DFT results

1. BaCaHgBi₂ (Cmc2₁, orthorhombic): r2SCAN+rVV10 Ba 5d PDOS at E_F (states/eV/Ba atom) 0.001, Ca 3d PDOS at E_F (states/eV/Ca atom) 0.001, Hg 5d PDOS at E_F (states/eV/Hg atom) 0.00, Bi 6s PDOS at E_F (states/eV/Bi atom) 0.00, Bi 6p PDOS at E_F (states/eV/Bi atom) 0.005
2. La₂CoGe₂ (C2/m, monoclinic): r²SCAN C46 -4.9 GPa
3. InS (C2/m, monoclinic): DD-r2SCANH with spin-orbit coupling DD-r²SCANH E_g(min. direct) − E_g(fundamental) 0.00 eV
4. Nb₂Co₂₁B₆ (Fm3̄m, cubic): revTPSS highest magnetic moment on any atom 1.68 Bohr magnetons, volume magnetization μ_0M 0.82 T, absolute spin polarisation at the Fermi level 39 %, energy of the lowest non-ferromagnetic order relative to the ferromagnetic state 15 meV per magnetic atom
5. hexagonal ZrNi₃ (101̄0)/trigonal ZrSe₂ (0001) junction: r2SCAN+rVV10 (remark: this method failed a lab check: work of separation) interfacial work of separation 1.63 J m-2
6. SrSn2Se3 (Pmc21): r2SCAN+rVV10 electron density-of-states effective mass 0.22 m0, CB effective density of states at 300 K 2.6e+18 per cm³, gap to the next-higher conduction band 0.84 eV, hole mass 0.37 m0, valence band DOS mass 0.59 m0, effective density of states in the valence band at 300 K 1.1e+19 per cm³
7. MgZnGa4 (Pmmm): r²SCAN real part of the dielectric function at 633 nm -46, Im(ε) at 633 nm 31
8. BiCuSe₂(001) slab (Pnma, orthorhombic), Se termination above Cu: r2SCAN+rVV10 surface energy σ 0.33 J m-2
9. VS₂ (P6₃mc, hexagonal): r2SCAN+rVV10 nearest-neighbour V–S distance 2.36 angstrom
10. VWCoIr (Pmmm, orthorhombic): r²SCAN magnetic moment per atom 0.00 μ_B/atom
11. NaSr3SbO6 (R-3c): r²SCAN magnetic moment per atom 0.00 μ_B/atom
12. Ca₃Ga₂P₄ (C2/c, monoclinic), Pb-on-Ga substitution, with 12.5% lead: HISS calculated E_gap (HOMO-LUMO) 0.623 eV, total spin magnetic moment of the cell 1 Bohr magnetons, maximum local spin moment 0.120 Bohr magnetons
13. TiPtSTe₃ (Pm, monoclinic): r2SCAN+D3(BJ) lowest zone-centre optic mode frequency (negative when imaginary) 75.85 1/cm
14. LiY₂FeO₆ (R3̄, rhombohedral): r2SCAN+U calculated minimum direct band gap 1.77 eV
15. Ca3La2N4 (Pnnm): r²SCAN calculated energy gap 1.62 eV
16. KAgSrCl₄ (P2₁/m, monoclinic): r2SCAN+rVV10 m_e* (14° from [001]) 0.46 m0, conduction-band effective mass along b 0.47 m0, conduction-band effective mass 14° off the bc-plane normal 0.54 m0